- MgSn₂As₂ (R3̄m), NM calculation: r2SCAN+rVV10 ρ 5.76 g/cm3, cohesive energy 3.26 eV atom⁻¹, DOS at the Fermi level 0.222 per eV per atom
- amorphous tin gallium silicon oxide (Sn₀.₅₅Ga₀.₂₅Si₀.₂O₁.₈₇₅): r2SCAN+rVV10 (remark: a learned potential made the glass) mass density 5.502 g/cm3, Young's modulus (Y) 120.508 GPa, mean number of nearest neighbours around a cation 5.234, average bond length d_avg 1.967 Å, formation energy E_f -2.024 eV atom⁻¹
- strontium orthoborate (Sr₃(BO₃)₂) (R3̄c): r2SCAN ρ 4.26 g/cm3
- Na₂MgSnTe₄ (C2): r2SCAN+rVV10 ρ 4.44 g/cm3, ΔE vs. competing phases 24 meV atom⁻¹, cohesive energy 2.95 eV atom⁻¹
- amorphous Zn23.5Si12.3Ge5.3O58.8: r2SCAN+rVV10 (remark: a learned potential made the glass) mass density 4.23 g/cm3
- LaW₂N₃ (Cmmm): r2SCAN ρ 10.85 g/cm3, ΔE vs. competing phases 307 meV atom⁻¹, cohesive energy 6.42 eV atom⁻¹, DOS at the Fermi level 0.54 per eV per atom
- HfRu₅Cu₂ (Pbcm): r2SCAN ρ 12.06 g/cm3, ΔE vs. competing phases 94 meV atom⁻¹, cohesive energy 5.83 eV atom⁻¹, DOS at the Fermi level 0.58 per eV per atom
- Sm₆Ge₂RuS₁₄ (P2₁): r2SCAN ρ 5.30 g/cm3, ΔE vs. competing phases -1 meV atom⁻¹